crystal  symmetry  theory  remark  result
orthorhombic Am3Si4  Immm  r²SCAN  -  unit cell volume 305.8 Å³; number of formula units Z 2
triclinic Nb3SbS6  P-1  r2SCAN+rVV10  -  unit cell volume 834.4 Å³; number of formula units Z 4
CBrF3  Cmc21  BEEF-vdW  -  unit cell volume (20 atoms) 378.8 Å³
Ga2CrO5  C2/m  r2SCAN+U  -  unit cell volume 370.9 Å³; number of atoms in the cell 32
monoclinic C4H3BrClN3  P2_1/c  r2SCAN+rVV10  -  unit cell volume 619.2 Å³; number of formula units Z 4
La3CdO4  Pm-3m  PBEsol  -  unit cell volume 130.6 Å³; number of atoms in the cell 8
RbVOI4  C2/m  rev-vdW-DF2  doubtful  unit cell volume (14 atoms) 443.5 Å³
tetragonal MgAg2PbSe4  I-42m  LDA  -  unit cell volume (16 atoms) 427.8 Å³
monoclinic SnGe5  P2_1/m  SevenNet-0 (machine-learned potential)  -  unit cell volume 310.1 Å³; number of formula units Z 2
tetragonal LaCoGe3  I4mm  PBE+D3  -  unit cell volume 182.5 Å³; number of atoms in the cell 10
tetragonal Bi2NiO6  P4_2/mnm  r2SCANh  -  unit cell volume 223.0 Å³; number of formula units Z 2; volume per atom 12.39 Å³
hexagonal ZrMoN2  P-6m2  PBE  -  unit cell volume 44.90 Å³; number of formula units Z 1
trigonal Li2HfP2  P-3m1  r2SCAN+rVV10  -  unit cell volume 83.10 Å³; number of atoms in the cell 5
cubic MgRbCl3  -  SevenNet-0 (machine-learned potential)  -  unit cell volume 129.7 Å³; number of formula units Z 1
Nb2VMo  P4/mmm  vdW-DF3-opt1  -  unit cell volume 63.60 Å³; number of atoms in the cell 4
SrIr3B2  P6/mmm  r²SCAN  -  unit cell volume (6 atoms) 82.14 Å³
trigonal Ir2Cd3  P-3m1  PET-OMat-S (machine-learned potential)  -  unit cell volume 100.1 Å³; number of atoms in the cell 5
Cd5S3Se2  Immm  PBEsol  -  unit cell volume (20 atoms) 412.5 Å³
hexagonal BaZnSi  P6_3/mmc  PET-OMat-S (machine-learned potential)  -  unit cell volume (Z = 2) 164.2 Å³
triclinic CuZn3InS5  P1  HSE06  -  unit cell volume 412.2 Å³; number of formula units Z 2
tetragonal CuAl3  I4/mmm  PET-OMat-S (machine-learned potential)  -  unit cell volume 120.6 Å³; number of formula units Z 2
KPtF3  Pm-3m  r²SCAN  -  unit cell volume 82.00 Å³; number of formula units Z 1
TiIn2AlO6  R3  r²SCAN  -  unit cell volume (hexagonal axes, 30 atoms) 328.6 Å³
tetragonal AgScS2  I4_1md  r²SCAN  -  unit cell volume (Z = 4) 314.6 Å³